First-principles data

Cd3BeS4 (space group P-43m), Li on Be's site, in the growth that favours it most
functional: r2SCAN with HSE06 band edges
remark: further charges may be stable
formation energy with Fermi level in mid gap: 0.02 eV